When tetragonal La2SbO (space group No. 129) is calculated with the Boltzmann equation for a metal (r2SCAN, scaled by Ziman's formula, with PBEsol's spin-orbit correction), the phonon-limited resistivity at 77 K from the Ziman formula (r2SCAN, including any spin-orbit correction) is 8.29 micro-ohm cm.

When Ir5Pt (space group P4/mmm) is calculated with the Boltzmann equation for a metal (r2SCAN, scaled by Ziman's formula, with PBEsol's spin-orbit correction), the phonon-limited resistivity at 77 K from the Ziman formula (r2SCAN, including any spin-orbit correction) is 1.59 micro-ohm cm.

When HfCu2 (space group I4/mmm) (spin-orbit: if heavy) is calculated with the Boltzmann equation for a metal (r2SCAN, scaled by Ziman's formula, with PBEsol's spin-orbit correction), the phonon-limited resistivity at 77 K from the Ziman formula (r2SCAN, including any spin-orbit correction) is 7.22 micro-ohm cm.

When rhombohedral Hf3BeBN2 (space group No. 160) (spin-orbit: if heavy) is calculated with the Boltzmann equation for a metal (r2SCAN, scaled by Ziman's formula, with PBEsol's spin-orbit correction), the phonon-limited resistivity at 77 K from the Ziman formula (r2SCAN, including any spin-orbit correction) is 1.28 micro-ohm cm.

We ran the Boltzmann equation for a metal (r2SCAN, scaled by Ziman's formula, with PBEsol's spin-orbit correction) on trigonal NaZr3Te6 (space group No. 162) (spin-orbit: if heavy) and found that its phonon-limited resistivity at 77 K from the Ziman formula (r2SCAN, including any spin-orbit correction) is 19.09 micro-ohm cm.